Computed values

According to r2SCAN, tetragonal PbSi3 (space group P-4m2, no. 115) has a magnetic moment of 0.00 μ_B/atom. According to TASK, orthorhombic PuIn2 (space group Cmmm, no. 65) (+0.75% biaxial strain in the (100) plane) (remark: not the ground state) has a magnetic moment of 0.00 μ_B/atom. According to r2SCAN+rVV10, trigonal Au4In3Sn2Sb (space group P3m1, no. 156) has a magnetic moment of 0.00 μ_B/atom. According to r2SCAN+rVV10, Rb3Re2NCl10 (space group I4/mmm) has a magnetic moment of 0.00 μ_B/atom. According to r2SCAN+rVV10, hexagonal Y10Sb3Te3 (space group P-62m, no. 189) has a magnetic moment of 0.00 μ_B/atom. At the rVV10 level, YbP (space group Fm-3m) shows a magnetic moment of 0.00 μ_B/atom. At the r2SCAN+U level, Gd2Mo4O15 (space group P-1) (remark: the magnetic order is undecided) shows a magnetic moment of 0.00 μ_B/atom. According to WC, Mn3FeHg2Al2 (space group Fmmm) (on the lattice of Mn3FeZn2Al2) has a magnetic moment of 1.17 μ_B/atom. At the r2SCAN level, rhombohedral Rb2PaIr3O12 (space group R-3m, no. 166) shows a magnetic moment of 0.03 μ_B/atom. At the r2SCAN+rVV10 level, monoclinic C12H8MnN8 (space group P21, no. 4) shows a magnetic moment of 0.00 μ_B/atom. At the r2SCAN level, orthorhombic FePd3Pt2 (space group Cmmm, no. 65) shows a magnetic moment of 0.83 μ_B/atom. At the r2SCAN level, CoRh5 (space group P-3m1) shows a magnetic moment of 0.45 μ_B/atom.